DFT results

Compound; Symmetry; Method; Result
CrBaF7; P21/c; r2SCAN+U; "cell volume V 510.8 Å³; number of atoms in the cell 36"
ferroelectric LiTaO3; R3c; CHGNet 0.3.0 (machine-learned potential); "cell volume V (hexagonal axes, Z = 6) 328.1 Å³; volume per atom 10.94 Å³"